First-principles data

TlNa3K2O4 (#58)
functional: DFT (r2SCAN)
hull distance: 6 meV/atom
cohesive energy: 3.16 eV/atom
mass per unit volume: 4.08 g/cm3
E_form (SOC): -1.316 eV/atom

C13H9FN2O4 (P21)
functional: r²SCAN+rVV10
hull distance: 237 meV/atom
cohesive energy: 5.30 eV/atom
mass per unit volume: 1.67 g/cm3

BeAgKBr4 (#11)
functional: r²SCAN+rVV10
hull distance: 21 meV/atom
cohesive energy: 3.17 eV/atom
mass per unit volume: 4.19 g/cm3

orthorhombic gadolinium molybdate
functional: DFT (r2SCAN)
hull distance: 9 meV/atom
cohesive energy: 6.16 eV/atom
mass per unit volume: 4.53 g/cm3
measured: Gd2Mo3O12 (phase not stated): density = 4.6 g/cm³

AlInMg2F8 (#12)
functional: DFT (r2SCAN)
hull distance: 121 meV/atom
cohesive energy: 4.77 eV/atom
mass per unit volume: 3.48 g/cm3

Cu2MgP2O8 (#5)
functional: DFT (r2SCAN)
hull distance: 75 meV/atom
cohesive energy: 4.99 eV/atom
mass per unit volume: 3.99 g/cm3

PuScLi2O6 (#146)
functional: DFT (r2SCAN)
hull distance: 42 meV/atom
cohesive energy: 5.46 eV/atom
mass per unit volume: 5.90 g/cm3
E_form (SOC): -2.776 eV/atom

Pu3PbK4O12 (#148)
functional: r²SCAN+U
hull distance: 39 meV/atom
mass per unit volume: 6.67 g/cm3

MgNb4VO12 (P1)
functional: r²SCAN+U
hull distance: 70 meV/atom
mass per unit volume: 4.80 g/cm3

In2CaSe4 (#66)
functional: r²SCAN+rVV10
hull distance: 24 meV/atom
cohesive energy: 3.74 eV/atom
mass per unit volume: 5.08 g/cm3

Cr2Tl3Cl9 (#194)
functional: r²SCAN+U+rVV10
hull distance: 0.0 meV/atom
mass per unit volume: 4.94 g/cm3
E_form (SOC): -1.312 eV/atom

CoCu2F8 (#2)
functional: r²SCAN+U+rVV10
hull distance: 62 meV/atom
mass per unit volume: 4.36 g/cm3

TaTiSr2O6 (#2)
functional: r²SCAN+U
hull distance: 0.0 meV/atom
mass per unit volume: 6.52 g/cm3
E_form (SOC): -3.405 eV/atom

PtZnCuO4 (#74)
functional: r²SCAN+U
hull distance: 0.0 meV/atom
mass per unit volume: 8.30 g/cm3
E_form (SOC): -1.071 eV/atom

BeZnTe2 (#31)
functional: r²SCAN+rVV10
hull distance: 24 meV/atom
cohesive energy: 3.12 eV/atom
mass per unit volume: 5.44 g/cm3
E_form (SOC): -0.463 eV/atom

InAgF4 (#15)
functional: DFT (r2SCAN)
hull distance: 45 meV/atom
cohesive energy: 3.69 eV/atom
mass per unit volume: 5.72 g/cm3

K3Pu2SbTe6 (C2/m)
functional: r²SCAN+rVV10
hull distance: 4 meV/atom
cohesive energy: 3.50 eV/atom
mass per unit volume: 5.71 g/cm3
E_form (SOC): -1.149 eV/atom

Pb2SrO2Br2 (#12)
functional: r²SCAN+rVV10
hull distance: 21 meV/atom
cohesive energy: 4.17 eV/atom
mass per unit volume: 6.51 g/cm3
E_form (SOC): -1.695 eV/atom

LiCuSO5H (#11)
functional: DFT (r2SCAN)
hull distance: 15 meV/atom
cohesive energy: 4.23 eV/atom
mass per unit volume: 3.05 g/cm3

BaHgSn2Cl8 (P-1)
functional: r²SCAN+rVV10
hull distance: 81 meV/atom
cohesive energy: 3.22 eV/atom
mass per unit volume: 4.08 g/cm3
E_form (SOC): -1.510 eV/atom

VBaCsS4 (#11)
functional: r²SCAN+rVV10
hull distance: 10 meV/atom
cohesive energy: 4.55 eV/atom
mass per unit volume: 3.62 g/cm3

HgTl2F8 (#12)
functional: DFT (r2SCAN)
hull distance: 35 meV/atom
cohesive energy: 2.92 eV/atom
mass per unit volume: 7.38 g/cm3
E_form (SOC): -1.833 eV/atom

HgC4N2H4Br2 (#74)
functional: r²SCAN+rVV10
hull distance: 300 meV/atom
cohesive energy: 4.17 eV/atom
mass per unit volume: 4.01 g/cm3
E_form (SOC): -0.054 eV/atom

ThCe2O6 (#139)
functional: DFT (r2SCAN)
hull distance: 8 meV/atom
cohesive energy: 7.31 eV/atom
mass per unit volume: 8.12 g/cm3
E_form (SOC): -3.872 eV/atom